orthorhombic KCu2NbS4 (potassium copper niobium sulfide) (Ama2) / hybrid DFT (HSE06) / theoretical energy gap: 2.73 eV
orthorhombic potassium germyl (Pnma) / hybrid DFT (HSE06) / theoretical energy gap: 3.74 eV
Fr3FeH6 (Fm-3m) / DFT (r2SCAN) / theoretical energy gap: 0.64 eV
monoclinic InSb3S3Te3 (Pm), keeping the BiSb3S3Te3 lattice / r²SCAN+D3(BJ) / theoretical energy gap: 0.36 eV
Ga0.65In0.35TaO4 (P2/c), random mixed crystal / hybrid DFT (HSE06) / theoretical energy gap: 5.24 eV
GaIn4As3Sb2 (R3m) / DFT (LDA) / theoretical energy gap: 0.00 eV
rhombohedral B12O15N2 (R32) / hybrid DFT (HSE06) / theoretical energy gap: 6.76 eV
ZrCu2Zn (Fm-3m), (110) surface, 6.5 Å film / hybrid DFT (HSE06) / theoretical energy gap: 0.00 eV
CuPdAsS2 (Cmc21) / hybrid DFT (HSE06) / theoretical energy gap: 0.00 eV
monoclinic Ba2InSbAs (P21/m) / hybrid DFT (HSE06) / theoretical energy gap: 0.00 eV
hexagonal neptunium trichloride(0001) surface (P63/m), 6.3 Å thick film / HSEsol (remark: doubtful) / theoretical energy gap: 2.99 eV
tetragonal Mg-La-Zn compound MgLa4Zn (P4/mmm) / hybrid DFT (HSE06) / theoretical energy gap: 0.00 eV
orthorhombic V-Ru compound VRu5 (Cmmm) / OFR2 / theoretical energy gap: 0.00 eV
orthorhombic carbon dioxide (Pbcn), at p = 4.5 GPa / DD-r²SCANH / theoretical energy gap: 11.62 eV
tetragonal RbTl2CuCl5 (rubidium thallium copper chloride) (I4/mcm) / hybrid DFT (HSE06) / theoretical energy gap: 0.05 eV
Hg7O3Cl2 (Pbcm), +1% biaxial strain in the (001) plane / hybrid DFT (HSE06) / theoretical energy gap: 1.88 eV
C10H6N2O4 (C2/c) / hybrid DFT (HSE06) / theoretical energy gap: 3.42 eV
rhombohedral aluminum monotelluride (R3m) / r²SCANh / theoretical energy gap: 1.60 eV
orthorhombic Sr-Pt-Zn compound Sr3Pt3Zn8 (Immm) / DFT (r2SCAN) / theoretical energy gap: 0.00 eV
triclinic Na4NiTeO6 (P-1) / hybrid DFT (HSE06) / theoretical energy gap: 3.86 eV
trigonal PtPdNi2Si2 (platinum palladium nickel silicide) (P3m1) / HSEsol / theoretical energy gap: 0.00 eV
orthorhombic CsCuPuSe3 (cesium copper plutonium selenide) (Cmcm) / r²SCAN+rVV10 / theoretical energy gap: 0.24 eV
rhombohedral Pb3SiO6 (R-3) / TPSS / theoretical energy gap: 0.58 eV
cubic LiTaOsGe (lithium tantalum osmium germanide) (F-43m), keeping the LiTaOsSi lattice / hybrid DFT (HSE06) / theoretical energy gap: 1.19 eV